Calculations on a (11-1)-oriented Al3CuTe5 surface (P1) with r2SCAN+rVV10 yield a specific surface energy of 0.55 J/m2.
Calculations on AuZr6Sb2 (P-62m) with r²SCAN yield a V_zz at the Sb nucleus of 3.92 ×10²¹ V/m², an antimony electric field gradient (EFG) asymmetry parameter of 0.00, a Sb quadrupolar coupling constant C_Q (absolute value) of 51.4 MHz and a highest ν_NQR(Sb) of 15.4 MHz.
Calculations on CaK2Br4 (I4/mmm) with LAK yield a calculated VBM–CBM gap of 4.51 eV.
With HSE, we obtain for Cs3PuO4(OH)2·H2O (P2_1/c) a calculated VBM–CBM gap of 3.76 eV.
Calculations on CdMg3O4 (C2/m) with GGA-PBEsol (remark: without LO-TO splitting) yield a highest-frequency Γ mode without LO–TO splitting of 548 cm⁻¹.
With r²SCAN, we obtain for Cl on Se's site next to P on Se's site in 2H-WSe2 (P63/mmc) an E_bind (> 0 is attractive) for Cl_{Se}^• + P_{Se}′ ⇌ (Cl_{Se}–P_{Se})^× of 0.49 eV.
With r2SCAN+rVV10 shifted to the HSE06 gap, we obtain for C2H10Ga2Ge4N2O12 (P-1) a refractive index at 589 nm for light polarized at 28° to b of 1.68, a principal index of refraction at λ = 589 nm with vibration direction 46° from c of 1.68 and a principal refractive index at 589 nm (41° from a) of 1.70.
Experiment gives ThB2O5 (monoclinic, C2/m) a density of 5.53 g/cm³. Calculations on ThB2O5 (C2/c) with r²SCAN yield a modulus of elasticity in shear of 37.5 GPa, a Young's modulus (Y) of 96.7 GPa, a Poisson ratio (ν) of 0.29, a crystal density of 5.45 g/cm^3, a bulk modulus B of 63.5 GPa and an elastic anisotropy (universal index) of 6.4.
With r2SCAN+rVV10, we obtain for a Pm-3m HfIr3(100)/Fm-3m PbSe(100) stack a d_min (film–substrate) of 2.50 Å and an interface dipole Δ of 0.742 eV.
Calculations on HgAg3Cl6 (P2_1/c) with r2SCAN+rVV10 yield a N(E_F) including spin-orbit coupling of 0.56 per eV per atom.
With r²SCAN, we obtain for Pd5Pt6Zn (Immm) a net spin moment of 0.00 μB/atom.
Calculations on p-type conduction in AlNaK2P2 (Ibam) with HSE06 with spin–orbit coupling yield a Seebeck coefficient S at T = 300 K and doping concentration 1e+18 cm⁻³ of 636 μV K⁻¹, a Seebeck coefficient S at T = 300 K and doping concentration 1e+19 cm⁻³ of 437 μV K⁻¹, a Seebeck coefficient S at T = 300 K and doping concentration 1e+20 cm⁻³ of 238 μV K⁻¹ and a Seebeck coefficient S at T = 300 K and doping concentration 1e+21 cm⁻³ of 64 μV K⁻¹.